InSnSiN3 in Pnma by r2SCAN+rVV10 => unit cell volume (72 atoms) 1018 Å³
Sn3C2Ge in Imm2 by rev-vdW-DF2 => cell volume V (12 atoms) 239.1 Å³